eitelite Na2Mg(CO3)2 was studied in r2SCAN meta-GGA, where its C11 equals 186 GPa, its C12 equals 49.2 GPa, its C13 equals 34.0 GPa, its C33 equals 108 GPa, its C44 equals 25.3 GPa and its C14 equals -12.9 GPa.
Within r2SCAN+rVV10, La4AsP3 (space group Cmmm, orthorhombic) is found to have a C44 of 35.4 GPa, a C55 of 73.2 GPa and a C66 of 35.5 GPa.
Mg2Ag2Ga (space group C2/m) was studied in r2SCAN meta-GGA, where its C44 equals 31.2 GPa, its C55 equals 46.0 GPa, its C66 equals 14.9 GPa, its C15 equals -1.0 GPa, its C25 equals -0.7 GPa and its C35 equals 4.6 GPa.
Within r2SCAN meta-GGA, Ti2Ge (space group Pnma) is found to have a C44 of 90.4 GPa, a C55 of 57.6 GPa and a C66 of 93.4 GPa.